Computed values

Crystal, Symmetry, Case, Theory, Remark, Result
In₃Al, P4/mmm, -, DFT (r2SCAN), -, field gradient Vzz (Al) 0.16 ×10²¹ V/m²; field gradient's asymmetry (Al) 0.00; quadrupole coupling size (Al) 0.581 MHz; highest NQR line (Al) 0.174 MHz
gamma-Ni₂Zn₁₁, -, -, DFT (r2SCAN), -, plasma energy 4.6 eV; root mean square Fermi speed 1.07 ×10⁶ m/s; states of both spins at Fermi level 0.09 per eV per atom; electron phonon coupling lambda 0.14; transport electron phonon coupling 0.16; phonon energy below which half of the transport coupling lies 13 meV
KTi₂H₂F₁₁, P1̄, "(100) face, 2 F termination above F, from the bulk band edges", DFT (r2SCAN), -, surface ionization energy 10.32 eV
Na3SmBr6, R-3, -, r2SCAN+rVV10, -, shear modulus 8.9 GPa; Young's modulus 23.1 GPa; Poisson ratio 0.30; density 3.75 g/cm³; hydrostatic bulk modulus 18.1 GPa; universal anisotropy index 0.45
V₂WO₈, Cm, "(010) face, V₂WO₈ termination above V₂WO₈", DFT (r2SCAN), -, computed gap at face 0.67 eV
V₆Mo₅Pt, Immm, -, DFT (r2SCAN), -, colour CIELAB (L*) 82; colour CIELAB (a*) 2; colour CIELAB (b*) 2; colour CIELAB (C*) 3
RbV2WO8, C2/m, -, hybrid DFT (HSE06), -, sizes of the largest moments within atomic spheres (W) 0.29 μB; sizes of the largest moments within atomic spheres (V) 0.19 μB
NaMg₂In₂Cl₇, C2/m, -, r2SCAN+rVV10, -, distance to the next valence band 0.12 eV
Mo₆₂B₃₈ metallic glass, -, -, DFT (r2SCAN), a learned potential made the glass; this method failed its lab check, total thermal conductivity (100 K) 2.12 W/(m K); total thermal conductivity (150 K) 3.04 W/(m K); total thermal conductivity (200 K) 3.91 W/(m K); total thermal conductivity (250 K) 4.77 W/(m K); total thermal conductivity (400 K) 7.36 W/(m K); total thermal conductivity (500 K) 9.13 W/(m K)
V₃Re₂Al, P4/mmm, -, SOGGA, -, net magnetic moment 0.20 μB per atom
Sc₄AsTe₃, Cmmm, -, r2SCAN+rVV10, -, density 5.50 g/cm³; energy above competing phases 49 meV/atom; cohesive energy 4.82 eV/atom; states at Fermi level 0.54 per eV per atom
PdAu₈Al₂, C2/m, -, DFT (r2SCAN), -, resistivity times mean free path along worst axis 13.4 ×10⁻¹⁶ Ω m²
Y₃Si, Pnma, -, DFT (r2SCAN), -, nearest neighbours (Y–Si) 2.92 Å
P42/mnm MgF2(110) on I41/a SrAu2O4(112), -, -, r2SCAN+rVV10, -, work of separation 1.06 J/m²; shortest distance across 2.02 Å; interface dipole 0.609 eV
K₂SrP₄O₁₂, I4̄, -, DFT (r2SCAN), without LO-TO splitting, highest zone-center phonon frequency 1272 cm⁻¹
a-O₆₀Y₄₀, -, Nb_Y, hybrid DFT (HSE06), this method failed its lab check; a learned potential made the glass, standard deviation over sites of the transition level above valence band (+2/+1) 0.25 eV; standard deviation over sites of the transition level above valence band (+1/0) 0.27 eV; standard deviation over sites of the transition level above valence band (0/-1) 0.20 eV; standard deviation over sites of the transition level above valence band (+1/-1) 0.19 eV
Ti₄CrAl₃, P4/mmm, -, DFT (r2SCAN), -, unscreened plasma energy of free electrons 3.01 eV; least unscreened plasma energy over polarisations 1.24 eV; lowest plasmon 16.83 eV; sunlight absorbed by an opaque piece 44 %; daylight through a 10 nm film 20 %; width of hyperbolic range 0.00 eV
Cd3Hg2S2Te3, R3m, -, Stillinger-Weber (force field), -, lowest optical phonon at the zone centre (negative if imaginary) 28.20 cm⁻¹
Pt3Si on diamond(001), -, -, DFT (r2SCAN), -, interface energy 3.47 J/m²
Ti4SnON2, P-6m2, -, DFT (r2SCAN), -, volume 12.0 Å³ per atom
Cu₃AsSe₄, P4̄3m, -, vdW-DF-C09, -, volume 21.7 Å³ per atom
Sr2GeSe2S2, Ama2, holes, HSE06 + spin-orbit coupling, -, Seebeck coefficient at 600 K (doping 1e+18 per cm³) 693 μV/K; Seebeck coefficient at 600 K (doping 1e+19 per cm³) 495 μV/K; Seebeck coefficient at 600 K (doping 1e+20 per cm³) 301 μV/K; Seebeck coefficient at 600 K (doping 1e+21 per cm³) 123 μV/K
TiAg₅, Cmmm, -, r2SCAN+rVV10, doubtful: it includes the strain energy of another functional's geometry, formation energy 0.10 eV per atom
Cu₅TeS₄, P3̄m1, -, r2SCAN+rVV10, -, formation energy -0.23 eV per atom
TlBi₂, P6/mmm, -, r2SCAN+rVV10, -, "band centre from the Fermi level (filled shells, Bi 6p) -2.75 eV"
SbSiTe₃, R3̄, "Hᵢ, defect formation energy minimized over growth conditions", r2SCAN+rVV10 with HSE06 band edges, further charges may be stable, formation energy with Fermi level at valence band top (charge +1) 1.50 eV; formation energy with Fermi level at valence band top (charge -1) 1.70 eV
AgNa₂VSe₄, I4̄2m, -, DFT (LDA), -, hole mass (harmonic mean over directions) 0.684 m_e
AsOBr, C2, -, r2SCAN+rVV10, -, electron mass (along [10−1]) 0.26 m_e; electron mass (along b) 1.8 m_e; electron mass (at 27° from the normal to the ab plane) 2.4 m_e
Ag₄HfSe₄, I4̄2m, -, r2SCAN+rVV10, -, energy above hull 95 meV/atom; cohesive energy 3.86 eV/atom; density 6.72 g/cm³; formation energy with spin-orbit coupling -0.499 eV/atom
La₂RhPd, P4/mmm, -, rSCAN, -, density of states within about 0.2 eV of the Fermi level 0.526 states/eV per atom
PdSe₂I₆, P1̄, (012̄) face, r2SCAN+rVV10, -, surface energy 0.20 J/m²
ZrS2, R-3m, "sheet, 4 layers", vdW-DF3-opt1, -, cleavage energy 0.29 J/m²